First-principles data

1. CsCuO₂F₄ (C2/m, No. 12): r2SCAN+rVV10 theoretical band-gap energy 1.20 eV
2. Ge3N4 (P-43m): r2SCAN volume 11.7 Å³ per atom